Calculated properties

With r²SCAN with HSE06 band edges, we obtain for F on O's site in α-cristobalite GeO2 in P41212 (in the growth that favours it most) a formation energy for EF in the middle of the band gap of 0.33 eV.
Calculations on barberiite (NH₄BF₄) with r²SCAN+rVV10 shifted to the HSE06 gap yield a RI at 589 nm (along a) of 1.38, a refractive index at 589 nm for light polarized along b of 1.37 and a real part of the refractive index for E ∥ c at 589 nm of 1.38.
With HSE06 hybrid DFT, we obtain for Ag₂MgGeTe₄ in I4̄ a calculated Eg of 1.12 eV.
Calculations on CrMn2SnN in P4/mmm with r2SCAN meta-GGA yield an ε2^inter(3 eV) of 12 and an ε2^inter(5 eV) of 7.6.
With r²SCAN+rVV10, we obtain for C14H13N3O4S2 in P-1 an average partial charge on carbon by Bader partitioning of 0.27 e, an average partial charge on hydrogen by Bader partitioning of 0.15 e, an average partial charge on oxygen by Bader partitioning of -1.29 e, an average partial charge on nitrogen by Bader partitioning of -1.33 e and an average partial charge on sulfur by Bader partitioning of 1.74 e.
With HSE06 hybrid DFT, we obtain for GeAs₄Se₈ in F4̄3m a valence band complexity factor Nv*K* from HSE06 of 4.6, a HSE06 hole effective mass along the lightest direction of 0.57 m₀, a largest eigenvalue of the HSE06 hole effective mass tensor of 0.57 m₀, a HSE06 minimum direct VB1–VB2 splitting near the VBM of 0.05 eV, an assured hole Fermi surface complexity factor (HSE06) of 4.6 and an assured hole density-of-states effective mass (HSE06) of 1.57 m₀.
With r²SCAN+rVV10, corrected for spin-orbit coupling, we obtain for CsCl-type thallium(I) bromide a calculated Eg of 1.42 eV. As measured, it has a band gap of 2.68 eV (cubic, 298 K).
With r2SCAN meta-GGA, we obtain for NaSeH in R3m an electron effective mass for density of states calculations of 0.29 m₀, a conduction-band effective DOS at 300 K of 3.9e+18 cm⁻³, an energy distance from the lowest conduction band to the next of 3.41 eV, a hole effective mass mh* of 1.1 m₀, a density of states effective mass of holes of 5.3 m₀ and an effective DOS Nv (T = 300 K) of 3.1e+20 cm⁻³.
Calculations on Au₈InAl₂ in C2/m with r2SCAN meta-GGA yield a size of the Al NMR quadrupolar coupling CQ of 4.68 MHz and a highest ν_NQR(Al) of 1.34 MHz.
Calculations on ZrTiC₂ in P3̄m1 with r2SCAN meta-GGA yield an elastic constant C33 of 464.6 GPa, an elastic constant C44 of 174.8 GPa, a νH of 0.211, a longitudinal sound velocity vl (polycrystalline) of 8.983 km/s, an aggregate shear-wave velocity VS of 5.434 km/s and a θD^el of 789.5 K.
Calculations on Fe₃Co₅ in R3̄m with r2SCAN meta-GGA yield a Fe-3d N(EF) per eV per Fe atom of 0.54 and a Co-3d N(EF) per eV per Co atom of 0.70.
Calculations on C8H4N2S2 in P21/c (at 4 GPa) with r²SCAN+D3(BJ) (remark: without LO-TO splitting) yield a maximum zone-center phonon frequency (no LO-TO splitting) of 3252 cm-1.
With HSE06 hybrid DFT, we obtain for MgCd2AsClI2 in Pm a formation enthalpy of -0.85 eV/atom.
Calculations on Sr2SiTe2S2 in P21/m with r²SCAN+rVV10 and r²SCAN yield an αe of 1.76, an electron polaron binding energy of 36 meV, a polaron mass for electrons of 0.57 m₀, a Fröhlich coupling constant α for holes of 1.78, a stabilisation energy of the hole polaron of 38 meV and an effective mass of the hole polaron of 0.74 m₀.
With r²SCAN+U, we obtain for TiTaV₂O₆ in P1 (evaluated at temperature T = 300 K) a κph ∥ a of 11 W/m-K, a lattice thermal conductivity along [010] of 12 W/m-K and a κL along c of 13 W/m-K.
With MACE-MPA-0 (machine-learned potential), we obtain for BaFeCoP2 in I-4m2 (remark: without LO-TO splitting) a maximum zone-center phonon frequency (no LO-TO splitting) of 368 cm-1.